Lu$_2$Hf$_5$O$_{13}$ (space group P1) by r2SCANh => magnetic moment 0.00 μB per formula unit
RbNaLiTlF$_6$ (space group C2/c) by r2SCAN => magnetic moment 0.00 μB per formula unit
RhCo$_3$Pt (space group R3m) by r2SCAN+rVV10 (remark: another spin order may be lower) => magnetic moment 6.76 μB per formula unit
MnSn2S2Cl2 (space group C2/m) by r2SCAN+rVV10 => magnetic moment 0.00 μB per formula unit
NiCd4 (space group Im-3m) by r2SCAN => magnetic moment 0.00 μB per formula unit
SrRh$_3$Si$_2$ (space group Imma) by r2SCAN => magnetic moment 0.00 μB per formula unit
SrCaCoAlO$_5$ (space group P2$_1$2$_1$2$_1$) by r2SCAN => magnetic moment 0.00 μB per formula unit
SrCu$_9$Ge$_4$ (space group I4/mcm) by r2SCAN => magnetic moment 0.00 μB per formula unit
Pb2ZrO5 (space group I4/mmm) by r2SCAN+rVV10 => magnetic moment 0.00 μB per formula unit
PrCoAl$_4$ (space group Pmma) by PBE (remark: 4f moments left out) => magnetic moment 0.00 μB per formula unit
Mn$_6$NiBi$_2$ (space group P$\bar{6}$2m) by optB88-vdW (remark: doubtful) => magnetic moment 0.20 μB per formula unit
MgCo$_2$Ga$_4$Ge (space group P2) by rev-vdW-DF2 => magnetic moment 0.00 μB per formula unit
cubic Laves phase GdIr$_2$ by r2SCAN => magnetic moment 7.1 μB per formula unit
BeSnP$_2$ (space group P$\bar{3}$m1) by r2SCAN+rVV10 => magnetic moment 0.00 μB per formula unit
Ta$_4$B$_3$C$_2$ (space group Cmcm) by PBE => magnetic moment 0.00 μB per formula unit
Rh$_2$FeGa (space group Fm$\bar{3}$m) by r2SCAN => magnetic moment 4.49 μB per formula unit
AcTe (space group Pm$\bar{3}$m) by r2SCAN+rVV10 => magnetic moment 0.7 μB per formula unit
Ga$_2$AlAsTe$_3$ (space group Cm) by r2SCAN+rVV10 => magnetic moment 0.00 μB per formula unit
MnCoAl (space group P4/nmm) by vdW-DF (remark: another spin order may be lower) => magnetic moment 1.49 μB per formula unit
tetragonal UPd5Al2 (space group No. 139) by r2SCAN => magnetic moment 2.33 μB per formula unit
Ba$_2$MnCrP$_4$O$_{14}$ (space group P1) by HSE06 (remark: another spin order may be lower) => magnetic moment 9.00 μB per formula unit
LaZrCo$_{10}$ (space group Pmmm) by r2SCAN => magnetic moment 14.93 μB per formula unit
K$_3$TlNp$_2$Te$_6$ (space group C2/m) by r2SCAN+rVV10 => magnetic moment 0.00 μB per formula unit
ZnInPS (space group R3m) by r2SCAN => magnetic moment 0.00 μB per formula unit